Calculated properties

Sc5Ni2Bi [I4/mcm] by r2SCAN -> incompressibility K 61.2 GPa